Calculated properties

[GGA-PBEsol] Mg3P2 [P-3m1]: cell volume = 96.02 Å³, number of atoms in the cell = 5